First-principles data

We ran DFT-r2SCAN on the Co3 Mn1 (0001) surface (space group P-6m2, No. 187) (Co-terminated, with Mn beneath and, on the other side, Co-terminated, with Co and Mn beneath) and found that its surface energy averaged over both terminations is 2.10 J m⁻² and its mean direction-averaged surface stress (tensile positive) is 2.1 N/m.
We ran DFT-r2SCAN on the Nb2AlC MAX phase (0001) surface (Al-terminated, with Nb beneath and, on the other side, Nb-terminated, with C beneath) and found that its surface energy averaged over both terminations is 2.47 J m⁻² and its mean direction-averaged surface stress (tensile positive) is 1.3 N/m.
We ran DFT-r2SCAN on the As1 P1 Si1 Zn1 (2 0 -1) surface (space group Cc, No. 9) (SiAs-terminated, with ZnP beneath and, on the other side, ZnP-terminated, with SiAs beneath) and found that its surface energy averaged over both terminations is 0.87 J m⁻², its depth of empty surface states below the conduction band minimum is 0.68 eV and its mean direction-averaged surface stress (tensile positive) is 0.8 N/m.
We ran DFT-r2SCAN on the Fe1 O4 Ru1 (1 1 -1) surface (space group P21/c, No. 14) (terminated by 0.75 O (out of O), with FeRuO2 beneath and, on the other side, terminated by 0.25 O (out of O), with O beneath) and found that its surface energy averaged over both terminations is 1.07 J m⁻² and its mean direction-averaged surface stress (tensile positive) is 1.9 N/m.
We ran DFT-r2SCAN on the tricopper silicide (1 0 1) surface (space group I4/mmm, No. 139) (Cu-terminated, with Cu and Si beneath and, on the other side, Cu-terminated, with Si beneath) and found that its surface energy averaged over both terminations is 1.60 J m⁻² and its mean direction-averaged surface stress (tensile positive) is 0.9 N/m.
We ran r2SCAN+rVV10 on the Al1 Ga1 Te4 Zn1 (1 1 0) surface (space group I-4, No. 82) (terminated by half a plane of GaTe2, with Te beneath) and found that its surface energy averaged over both terminations is 0.59 J m⁻², its energy of filled surface states above the top of the valence band is 0.48 eV and its mean direction-averaged surface stress (tensile positive) is 0.1 N/m.
We ran DFT-r2SCAN on the Mg23 Th6 (1 1 0) surface (space group Fm-3m, No. 225) (terminated by 2 Mg, with 2 Th beneath and, on the other side, Th2Mg11-terminated, with 2 Mg beneath) and found that its surface energy averaged over both terminations is 0.97 J m⁻² and its mean direction-averaged surface stress (tensile positive) is 0.9 N/m.
When the La1 O6 Y3 (1 1 0) surface (space group Ia-3, No. 206) (YO-terminated, with O and Y2O2 beneath and, on the other side, O-terminated, with YO, O and 2 La beneath) is calculated with DFT-r2SCAN, the surface energy averaged over both terminations is 1.19 J m⁻², the energy of filled surface states above the top of the valence band is 0.24 eV, the depth of empty surface states below the conduction band minimum is 0.92 eV and the mean direction-averaged surface stress (tensile positive) is 0.4 N/m.
When the Ba1 Ga3 Pt1 (1 0 1) surface (space group I4mm, No. 107) (terminated by half a plane of Ba, with Ga and Pt beneath and, on the other side, terminated by half a plane of Ba, with Ga and Ga beneath) is calculated with DFT-r2SCAN, the surface energy averaged over both terminations is 0.89 J m⁻² and the mean direction-averaged surface stress (tensile positive) is 1.3 N/m.
We ran DFT-r2SCAN on the (111) surface of C15 NbCr2 (space group Fd-3m) (ending in 3 Cr over Nb and, on the other side, ending in Nb over Cr) and found that its surface energy averaged over both terminations is 3.46 J m⁻² and its mean direction-averaged surface stress (tensile positive) is 2.5 N/m.
When the (01-12) surface of Ba6Os2ON6 (space group R-3) (ending in half a plane of Ba over O and, on the other side, ending in half a plane of Ba over 2 N) is calculated with DFT-r2SCAN, the surface energy averaged over both terminations is 0.65 J m⁻² and the mean direction-averaged surface stress (tensile positive) is -0.1 N/m.
When the (110) surface of Ba2Cu3P4 (space group Ibam) (ending in Ba over P and, on the other side, ending in P over 2 Cu) is calculated with DFT-r2SCAN, the surface energy averaged over both terminations is 0.59 J m⁻² and the mean direction-averaged surface stress (tensile positive) is 0.6 N/m.